First-principles data

Compound & Symmetry & Method & Result \\
\hline
K2ZnH4 & I4/mmm & SevenNet-0 (machine-learned potential) & conventional cell volume (14 atoms) 203.9 Å³; volume per atom 14.56 Å³ \\
Pt4AuCu & P4/mmm, #123 & DFT-PBEsol & conventional cell volume 88.52 Å³; number of atoms in the cell 6 \\
Ta2Ru & I4/mmm, #139 & PET-MAD-S 1.6 (machine-learned potential) & conventional cell volume 98.92 Å³; number of formula units Z 2 \\
TiNbPd8 & R-3m, #166 & DFT (r2SCAN) & conventional cell volume (hexagonal axes, 120 atoms) 1804 Å³; volume per atom 15.03 Å³ \\
Ca6Si2NF & Fm-3m, #225 & PET-MAD-S 1.6 (machine-learned potential) & conventional cell volume (Z = 4) 863.6 Å³ \\
2H-SiC & P63mc & DFT (r2SCAN) & conventional cell volume (4 atoms) 41.35 Å³; volume per atom 10.34 Å³ \\
Mn3SnC & Pm-3m, #221 & DFT (r2SCAN) & conventional cell volume (Z = 1) 68.80 Å³; volume per atom 13.76 Å³ \\
ordered In0.75Al0.25As0.25Sb0.75 & P3m1, #156 & hybrid DFT (HSE06) & conventional cell volume (8 atoms) 255.4 Å³; volume per atom 31.92 Å³ \\
Cu4CoAl5 & P4/mmm, #123 & DFT (r2SCAN) & conventional cell volume 125.9 Å³; number of atoms in the cell 10 \\
skutterudite LaOs4Sb12 & - & RPBE & conventional cell volume 853.1 Å³; number of atoms in the cell 34 \\
CsLiZnO2 & P3m1, #156 & DFT-PBEsol & conventional cell volume (5 atoms) 72.68 Å³ \\
Sr47Mg23Al2P48 & Pm, #6 & LAK & conventional cell volume (Z = 1) 3259 Å³; volume per atom 27.16 Å³ \\